Calculated properties

Formula & Space group & Case & Theory & Result \\
\hline
Sm3AlS6 & Cmc2_1 & - & r2SCAN & least principal strain coefficient in a field along the polar axis -0.73 pC/N; largest coupling of a shear thickness vibration 0.3 %; largest transverse coefficient e31,f of a clamped film 0.18 C/m²; largest harvesting figure e31,f²/ε 0.3 GPa \\
Zn2MnO3 & Cc & at 300 kelvin & r²SCAN+U & lattice thermal conductivity within one 100 nm grain (a) 14 W/(m K); lattice thermal conductivity within one 100 nm grain (b) 14 W/(m K); lattice thermal conductivity within one 100 nm grain (c) 15 W/(m K) \\
MoPt14Zn & P4/mmm & - & r2SCAN & electrons per atom (filled shells, Mo 4d) 5.0; band centre from the Fermi level (filled shells, Mo 4d) -3.55 eV; electrons per atom (filled shells, Pt 5d) 8.9; band centre from the Fermi level (filled shells, Pt 5d) -3.49 eV; electrons per atom (filled shells, Zn 3d) 10; band centre from the Fermi level (filled shells, Zn 3d) -7.21 eV \\
SrMgRhZn2 & P4/mmm & - & r2SCAN & formation energy -0.30 eV per atom \\